{"compound": "TaRh4Al5", "space_group": "P4/mmm", "method": "r2SCAN", "total spin moment [μB per formula unit]": 0.00}
{"compound": "AgSmS2", "space_group": "R-3m", "method": "PBEsol+SOC", "remark": "other calculations of this phase find no net moment", "total spin moment [μB/formula unit]": 4.96}
{"compound": "LiMgCoB6", "space_group": "Pmma", "method": "PBEsol", "magnetic moment [μB/formula unit]": 0.00}
{"compound": "KVCl6", "space_group": "C2/c", "method": "r²SCAN+rVV10", "net magnetic moment [μB per formula unit]": 0.00}
{"compound": "(C3N3Cl3)(CCl4)3", "space_group": "R3m", "method": "r²SCAN+D4", "magnetic moment per formula unit [μB]": 0.00}
{"compound": "Y2Te5", "space_group": "Cmcm", "method": "HSE06", "total spin moment [μB per formula unit]": 0.00}
{"compound": "Sc2NiS", "space_group": "Cmcm", "method": "r2SCAN", "total spin moment [μB/formula unit]": 0.00}
{"compound": "YCrF6", "space_group": "R-3", "method": "r2SCAN", "magnetic moment [μB per formula unit]": 0.00}
{"compound": "GdCdAl3", "space_group": "I4mm", "method": "r2SCAN", "total spin moment [μB/formula unit]": 0.00}
{"compound": "SrLuGa3S7", "space_group": "P31c", "method": "r²SCAN+rVV10", "total magnetic moment [μB per formula unit]": 0.00}
{"compound": "Ti4WC4N", "space_group": "P63/mmc", "method": "r2SCAN", "net magnetic moment [μB/formula unit]": 0.00}
{"compound": "PdHfO4", "space_group": "Cmmm", "method": "r2SCAN", "magnetic moment [μB per formula unit]": 0.00}
{"compound": "CsFeCl4", "space_group": "I41/a", "method": "r²SCAN+rVV10", "total spin moment [μB/formula unit]": 0.00}
{"compound": "GaI3", "space_group": "Cmcm", "method": "r²SCAN+D4", "total magnetic moment [μB per formula unit]": 0.00}
{"compound": "Rb2Sr2GeNb2O10", "space_group": "P4/mmm", "method": "r2SCAN", "magnetic moment [μB/formula unit]": 0.00}
{"compound": "Ca4CdO5", "space_group": "I4/mmm", "method": "r2SCAN", "total magnetic moment per formula unit [μB]": 0.00}
{"compound": "Mg2CoSe3", "space_group": "Pmn21", "method": "r²SCAN+rVV10", "net moment per formula unit [μB]": 0.00}
{"compound": "MgCd2CoO4", "space_group": "P3m1", "method": "LDA", "remark": "not the ground state", "magnetic moment per formula unit [μB]": 3.08}
{"compound": "RaBaHf2O6", "space_group": "P4/mmm", "method": "HSE06", "magnetic moment [μB per formula unit]": 0.00}
{"compound": "KCaSb", "space_group": "Pnma", "method": "PBE", "magnetic moment per formula unit [μB]": 0.00}
{"compound": "V4SnTe8", "space_group": "F-43m", "method": "PBEsol", "M_tot per f.u. [μ_B]": 4.15}
{"compound": "AuZn", "space_group": "P63/mmc", "method": "r2SCAN", "total magnetic moment [μB/formula unit]": 0.00}
{"compound": "Co3SnSi", "space_group": "Pmc21", "method": "r2SCAN", "remark": "the magnetic order is undecided", "total spin moment per formula unit [μB]": 2.8}
{"compound": "W4Mo4C3", "space_group": "P2/m", "method": "r2SCAN", "total magnetic moment [μB per formula unit]": 0.00}
{"compound": "TiMnO4", "space_group": "P2/c", "method": "HSE06", "remark": "not the ground state", "total magnetic moment [μB per formula unit]": 3.0}
{"compound": "WFe2ScN", "space_group": "P4/mmm", "method": "HSE06", "total magnetic moment [μB/formula unit]": 0.33}
{"compound": "TlBa2FeO5", "space_group": "Cmc21", "method": "r²SCAN+U", "total spin moment [μB per formula unit]": 0.00}
{"compound": "CoNiAgIr", "space_group": "Pmm2", "method": "HSE06", "remark": "another spin order may be lower", "net moment per formula unit [μB]": 4.23}
{"compound": "Sm3SbO7", "space_group": "Cmcm", "method": "r2SCAN", "remark": "4f moments left out", "magnetic moment per formula unit [μB]": 0.00}
{"compound": "Mn5Pb2Al", "space_group": "I4/mmm", "method": "LDA", "remark": "another spin order may be lower", "total spin moment [μB/formula unit]": 12.01}
{"compound": "NaYRuH6", "space_group": "F-43m", "method": "r2SCAN", "total magnetic moment [μB/formula unit]": 0.00}
{"compound": "Ni4Tl2As3", "space_group": "R3m", "method": "r2SCAN", "magnetic moment [μB per formula unit]": 0.00}